Calculated properties

Formula & Space group & Case & Theory & Remark & Result \\
\hline
Rb2Cd2SnTe4 & C2/m & - & PET-MAD-S 1.6 (machine-learned potential) & - & lowest ω_opt(Γ) (< 0 if imaginary) 26.87 cm-1 \\
SnVS3Se & P3m1 & - & PBEsol+DMFT & - & maximum long-time d-shell magnetic moment in the paramagnetic phase 1.054 Bohr magnetons; largest instantaneous d-shell magnetic moment 1.961 Bohr magnetons; effective mass enhancement 1.968 \\
V3LaO9 & P2_1/m, #11 & vacant O site, 2e site (0.07, 0.25, 0.35) & r2SCAN with HSE06 band edges & further charges may be stable & free-to-bound emission linewidth at 300 K (hole capture in charge state +1) 0.67 eV \\
Fe6TiGe & P4/mmm, #123 & - & r²SCAN & - & reflection dip wavelength λ_dip 550 nm; reflectance at the dip 50 % \\
Zr3Ti2In3 & P63/mcm & - & r²SCAN & - & average QTAIM atomic volume of Zr 19.5 Å^3; average QTAIM atomic volume of Ti 13.6 Å^3; average QTAIM atomic volume of In 28.4 Å^3 \\
Rb2NaNpCl6 & P21/c & - & HSE06 & - & calculated bandgap 3.8 eV \\
Al5CoY & P4/mmm, #123 & uniaxially strained by +3% along [100], zero transverse strain & PBEsol & - & lowest ω_opt(Γ) (< 0 if imaginary) 146.7 cm-1 \\
SnAg2Te2S & Cmc2_1, #36 & valence-band holes & HSE06 + spin-orbit coupling & - & Seebeck coefficient S at T = 600 K and doping concentration 1e+18 cm⁻³ 398 μV K⁻¹; Seebeck coefficient S at T = 600 K and doping concentration 1e+19 cm⁻³ 454 μV K⁻¹; Seebeck coefficient S at T = 600 K and doping concentration 1e+20 cm⁻³ 259 μV K⁻¹; Seebeck coefficient S at T = 600 K and doping concentration 1e+21 cm⁻³ 77 μV K⁻¹ \\
AlGeS & R-3m, #166 & absolute temperature 600 K & r2SCAN+rVV10 & - & third-order force as a percentage of the second-order force for classical thermal displacements 23; four-phonon scattering as a percentage of all scattering of heat-carrying phonons 15; Wigner coherence term as a percentage of total κL 1 \\
CaF2-type NiSi2 (110) on cubic GaSb (110) & - & - & r2SCAN+rVV10 & - & shortest interatomic distance across the interface 2.45 Å; interfacial dipole 0.27 eV \\
C10H7N3O & P-1, #2 & - & r2SCAN+rVV10 shifted to the HSE06 gap & - & calculated E_onset − Eg 0.15 eV; optical absorption edge at 10 μm⁻¹ (direct transitions only) 3.38 eV; α_dir(589 nm) 0.00 per μm; maximum theoretical PV efficiency for a 0.5-micrometer-thick absorber (direct absorption only) 1.8 % \\
AlGa6As7 & R3m, #160 & - & AMSET (on r2SCAN's bands) & - & electron mobility in the cell 6273.9 cm² V⁻¹ s⁻¹; hole mobility in the cell 317.0 cm² V⁻¹ s⁻¹ \\
C16H21AlClN & P-1, #2 & - & r2SCAN+rVV10 & - & electron occupation of the 2p subshell per nitrogen atom 3.7; occupied N 2p band center relative to the valence band maximum -5.41 eV; electron occupation of the 1s subshell per hydrogen atom 0.7; occupied H 1s band center relative to the valence band maximum -5.28 eV; electron occupation of the 3p subshell per aluminum atom 1.1; occupied Al 3p band center relative to the valence band maximum -3.21 eV \\
Cu4YSi2 & Cmmm, #65 & - & r²SCAN & - & elastic shear modulus 67.6 GPa; Young's modulus of elasticity 173 GPa; Poisson's ratio 0.28; ρ 6.55 g/cm^3; B 131 GPa; universal elastic anisotropy (AU) 0.74 \\
Sc on BP(001) & - & - & r2SCAN with HSE06 band edges & this method failed a lab check: a barrier's change between two contacts on one III–V crystal; this method failed a lab check: a barrier's change between two nitrides or other such compounds on Si or Ge & electron injection barrier 1.00 eV; hole injection barrier 0.95 eV \\
GaRh6V & P4/mmm, #123 & - & r²SCAN & - & plasma frequency 4.76 eV; Fermi velocity vF (rms) 3.98 ×10⁵ m/s; interconnect figure of merit ρλ 9.75 ×10⁻¹⁶ Ω m²; minimum plasma frequency 3.90 eV; maximum plasma energy ħω_p 5.13 eV; resistivity–mean free path product along the best axis 8.46 ×10⁻¹⁶ Ω m² \\
Rh7La3P2 & Cmmm, #65 & - & r²SCAN & - & mean imaginary dielectric constant ε₂ due to interband transitions at wavelengths of 800 to 2500 nm 33 \\
CuMnP & Pnma, #62 & - & r²SCAN & - & electron occupation of the 3d subshell per manganese atom 5.6; EF-referenced center of mass of the occupied Mn 3d partial DOS -3.54 eV; electron occupation of the 3d subshell per copper atom 9.7; EF-referenced center of mass of the occupied Cu 3d partial DOS -4.10 eV; electron occupation of the 3p subshell per phosphorus atom 4.4; EF-referenced center of mass of the occupied P 3p partial DOS -4.86 eV \\
tetradymite-type Sb2Te2Se & R-3m, #166 & - & r2SCAN+rVV10 & - & EFG Vzz (Te) -2.16 ×10²¹ V/m²; electric field gradient asymmetry η at the tellurium nucleus 0.00 \\
CdZn3GeO6 & R3m & on the lattice of CdZn3SnO6 & GW (G₀W₀@HSE06) & - & calculated bandgap 1.5 eV \\
VFeTe4 & Pmn2_1, #31 & - & r2SCAN+rVV10 & - & geometric thickness of one layer (without vdW radii) 3.74 Å; layer strain upon isolation from the bulk -1.5 %; layer-to-layer distance in the crystal 6.52 Å; closest atomic contact between neighboring layers 3.75 Å \\
Co16Mg6Si7 & Fm-3m, #225 & - & r²SCAN & - & average volume per atom 12 Å³ per atom \\
BeZnO2 & I-42d, #122 & - & r²SCAN & - & clamped-ion permittivity ε∞ computed with the r2SCAN functional 3.57 \\
NaLiPuCl5 & C2/c & - & r2SCAN+rVV10 & - & average volume per atom 27 Å³ per atom \\
C26H30N2NiO4P2S4 & P-1 & - & r2SCAN+rVV10 & - & magnetic moment 0.0 μ_B/atom \\
Pt4RhTa & C2/m, #12 & - & r²SCAN & - & R(450 nm) 60 %; R(550 nm) 58 %; R(633 nm) 61 %; R(650 nm) 62 % \\
VCl3 & P-1, #2 & absolute temperature 300 K & r2SCAN+U+rVV10 & - & lattice component of thermal conductivity (κl) 4.3 W/mK; lattice contribution to thermal conductivity in the isotopically pure limit 4.3 W/mK; polycrystalline lattice thermal conductivity (100 nm grain size) 3.1 W/mK; lattice contribution to the thermal diffusivity 2.6 mm²/s; CV per unit volume 1.63 MJ/(m³ K); anharmonic phonon line width in % of frequency (heat-capacity-weighted average) 2.0 \\
CrMnLaCaO6 & Pc, #7 & - & r2SCAN+U & - & average QTAIM atomic volume of Ca 11.3 Å^3; average QTAIM atomic volume of La 16.6 Å^3; average QTAIM atomic volume of Mn 6.5 Å^3; average QTAIM atomic volume of Cr 7.4 Å^3; average QTAIM atomic volume of O 11.5 Å^3 \\
Y2PbO2 & I4/mmm, #139 & - & r²SCAN & - & density of states at the Fermi level with spin-orbit coupling 0.28 per eV per atom \\
LaZn4 & Cmcm & - & r²SCAN & - & SC gap 0.17 meV; relative spread of SC gap values 28 %; λL 64 nm; coherence length 360 nm; renormalized Sommerfeld coefficient γ0(1 + λep) 9.3 mJ/(K² mol of formula units); electronic density of states N(EF) for both spin directions 0.51 per eV per atom \\
CrMgO3 & P-1, #2 & - & r2SCAN+U & - & electron occupation of the 3d subshell per chromium atom 3.9; occupied Cr 3d band center relative to the valence band maximum -3.34 eV; electron occupation of the 2p subshell per oxygen atom 5.1; occupied O 2p band center relative to the valence band maximum -3.38 eV \\
Pt6ZrSc & P4/mmm, #123 & - & r²SCAN & - & EFG Vzz (Sc) 0.17 ×10²¹ V/m²; electric field gradient asymmetry η at the scandium nucleus 0.00; magnitude of e²qQ/h at the Sc site 0.881 MHz; highest nuclear quadrupole resonance frequency of scandium 0.189 MHz; EFG Vzz (Zr) -0.31 ×10²¹ V/m²; electric field gradient asymmetry η at the zirconium nucleus 0.00 \\